Ag in Fm-3m / DFT-r2SCAN / cell volume: 69.14 Å³ / number of atoms in the cell: 4 / volume per atom: 17.29 Å³
CsOH in Cmc21 / MS2 / cell volume: 223.4 Å³ / number of formula units Z: 4